Calculated properties

C14H15BrN2O4 in No. 4 was studied in r2SCAN+rVV10, where its electric field gradient V_zz at Br equals 72.7 ×10²¹ V/m², its asymmetry parameter of the electric field gradient at Br equals 0.08, its Br quadrupolar coupling constant C_Q (absolute value) equals 543 MHz and its highest-frequency Br NQR line equals 272 MHz.

Within r2SCAN, RbCd2F6 in No. 162 is found to have an electric field gradient V_zz at F of 11.3 ×10²¹ V/m² and an asymmetry parameter of the electric field gradient at F of 0.52.